Calculated properties

compound; symmetry; theory; ⟨r²⟩ − ⟨r⟩² of the Wannier function used for tuning [Å²]
tetragonal BiGa2P; I-42d; an optimally tuned hybrid (PBE-based); 5.27